Computed values

crystal	symmetry	theory	300 K mean free path of conduction electrons [nm]
ThAuGe	P3m1	phonons alone in PBEsol, at 300 K	3.6
LuAu2In	Fm-3m	phonons alone in PBEsol, at 300 K	7.0
YSiH	I41/amd	phonons alone in r²SCAN, at 300 K	10.7
LaBiTe	P4/nmm	phonons alone in PBEsol, at 300 K	14.2
ThCr2Si2-type YIr2Si2	-	phonons alone in r²SCAN, at 300 K	10.6
YSnGe	Cmcm	phonons alone in PBEsol, at 300 K	9.0
NaSrCu2P2	P-3m1	phonons alone in PBEsol, at 300 K	19.5
zirconium disilicide	Cmcm	phonons alone in r²SCAN, at 300 K	15.0
NaRh2Si2	I4/mmm	phonons alone in PBEsol, at 300 K	9.1
Ca2Pd2H	P4/mmm	phonons alone in PBEsol, at 300 K	14.0
Ti2TaB4	Pmm2	phonons alone in PBEsol, at 300 K	18.4
Zr2CCl2	P-3m1	phonons alone in PBEsol, at 300 K	8.8
KPd3HgS2	R-3m	phonons alone in PBEsol, at 300 K	26.4
TlTiTaSe4	P3m1	phonons alone in PBEsol, at 300 K	3.8